With r2SCAN+SOC, we obtain for Lu3ScB8 (P6/mmm) (-1% biaxial strain in the (11-20) plane) a density of states within about 0.4 eV of the Fermi energy of 0.259 states/eV per atom, an energy difference ΔE with respect to the unstrained lattice of 3.331 meV/atom and an average in-plane stress (σ_xx + σ_yy)/2 (tensile > 0) of -5.002 GPa.
With HSE06 hybrid DFT, we obtain for a neutral Ga-on-Cu antisite in Ti2Co2Cu2GaAl (P-4m2) (32-atom cell) a density of states within about 0.4 eV of the Fermi energy of 0.551 states/eV per atom.
With HSE06 hybrid DFT, we obtain for IrS2 (Pa-3) a density of states within about 0.4 eV of the Fermi energy of 0.577 states/eV per atom, a G_Hill of 98.83 GPa, a Hill Young's modulus E_H of 253.2 GPa, a C11 of 316.4 GPa, a C12 of 131.2 GPa and a C44 of 103.2 GPa.
Calculations on a neutral ytterbium-site vacancy in LaYbO3 (Pnma) (40-atom cell) with r2SCAN meta-GGA yield a density of states within about 0.4 eV of the Fermi energy of 0.805 states/eV per atom.
With OFR2, we obtain for SrCa2Pt9 (R-3m) a density of states within about 0.4 eV of the Fermi energy of 0.566 states/eV per atom.
Calculations on CaCrOSe (Pmn21) with DFT (PBEsol) yield a density of states within about 0.4 eV of the Fermi energy of 0.600 states/eV per atom, a maximum phonon frequency at Γ (simulation cell) of 555.9 cm-1 and a largest atomic spin magnetic moment of 2.593 μB.
With DFT (PBEsol), we obtain for Zr substituting for Ti in TiAl2 (I41/amd) (1 in 8) a density of states within about 0.4 eV of the Fermi energy of 0.445 states/eV per atom.
Calculations on WHfS2Te2 (P-3m1) (at 3 GPa) with rev-vdW-DF2 yield a density of states within about 0.4 eV of the Fermi energy of 0.431 states/eV per atom.